Calculated properties

| Compound | Space group | measured | Theory | Result |
|---|---|---|---|---|
| HfBi2SrO6 | R3 | - | r2SCAN | E_hull 103 meV atom⁻¹; crystal binding energy relative to isolated atoms 5.34 eV/atom; density 8.23 g/cm3; formation enthalpy with spin-orbit coupling -2.271 eV/atom |
| MgY4S7 | Cm | - | r2SCAN | E_hull 24 meV atom⁻¹; crystal binding energy relative to isolated atoms 5.50 eV/atom; density 3.78 g/cm3 |
| NiZnF5 | C2/c | - | r2SCAN+U | E_hull 31 meV atom⁻¹; density 4.47 g/cm3 |
| CaHI | P4/nmm | density = 3.65 g/cm³ (PbClF type, 298 K) | r2SCAN+rVV10 | E_hull 0.0 meV atom⁻¹; crystal binding energy relative to isolated atoms 3.31 eV/atom; density 3.97 g/cm3; formation enthalpy with spin-orbit coupling -1.296 eV/atom |